AgCoCrS3 [R3m] by r2SCAN => magnetic moment per formula unit 0.00 μB
Nd2Cd6O9 [P-31m] by r2SCAN (remark: 4f moments left out) => total magnetization per formula unit 0.00 μB
C14 HfFe2 by PBEsol => total magnetic moment per formula unit 2.76 μB
V2FeNi3 [P4/mmm] by r2SCAN (remark: another spin order may be lower) => total spin moment 3.56 μB/formula unit
Sr2WVO6 [Fm-3m] by PBE+U => total magnetic moment 0.00 μB per formula unit
Ba2V3O8(OH) [P2_1/m] by r2SCAN+U => total magnetization per formula unit 0.00 μB
RbCrH2O [Ama2] by r2SCAN => total spin moment 0.00 μB/formula unit
CdMn2Te3 [P-3m1] by PBE => total spin moment per formula unit 0.02 μB